Computed values

RbAc2CuSeS3 in Cmcm, #63 by DFT (PBEsol) → magnetization M 0.0 μ_B/atom